DFT results

formula, space group, method, result
LiCd2GaSe4, I-4, PBEsol, unit-cell volume (16 atoms) 406.2 Å³; volume per atom 25.39 Å³
Si7C, Amm2, MACE-MPA-0 (machine-learned potential), unit-cell volume 283.4 Å³; number of atoms in the cell 16
Na2LiHgBr5, Cmc2_1, r2SCAN+rVV10, unit-cell volume (36 atoms) 958.0 Å³; volume per atom 26.61 Å³
Ba2RhPdSn4, Amm2, r²SCAN, unit-cell volume 436.6 Å³; number of formula units Z 2
cubic lead zirconium oxide, Pm-3m, r2SCAN+rVV10, unit-cell volume (5 atoms) 71.55 Å³
orthorhombic LuFeO3, -, vdW-DF-cx, unit-cell volume 215.4 Å³; number of formula units Z 4
PtMo3Se8, Pmm2, rVV10, unit-cell volume 261.4 Å³; number of atoms in the cell 12
VCoB, Pnma, r²SCAN, unit-cell volume (Z = 4) 112.0 Å³